Simulation summary

When LuPtP (P-6m2) is calculated with r2SCAN meta-GGA, the unit cell volume (3 atoms) is 54.51 Å³. We ran SevenNet-0 (machine-learned potential) on SnIn5Li6 (P3m1, No. 156) and found that its unit cell volume (12 atoms) is 251.0 Å³. When MnFe (Pm-3m) is calculated with revTPSS, the unit cell volume is 21.43 Å³ and the number of atoms in the cell is 2. When Cd5SeTe4 (R3m) is calculated with r2SCAN meta-GGA, the unit cell volume (hexagonal axes) is 1018 Å³ and the number of atoms in the cell is 30. We ran DFT (PBEsol) on hexagonal NiSe (P63/mmc, No. 194) and found that its unit cell volume (4 atoms) is 58.95 Å³. We ran r2SCAN meta-GGA on Al5BSb6 (P3m1) and found that its unit cell volume (Z = 1) is 332.9 Å³. When Ga2Tc2LaB (P4/mmm, No. 123) is calculated with DFT (PBEsol), the unit cell volume is 99.48 Å³ and the number of atoms in the cell is 6. We ran rVV10 on SnPdSe4 (P2/m, No. 10) and found that its unit cell volume (6 atoms) is 141.6 Å³ and its volume per atom is 23.60 Å³.